First-principles data

| crystal | symmetry | system | method | remark | heat of solution from its element [eV] |
|---|---|---|---|---|---|
| ZrCuSiAs | P4/nmm | single bismuth impurity atom | r²SCAN | it replaces Si; with a chemical potential of 0.0 eV for the replaced atom | 1.76 |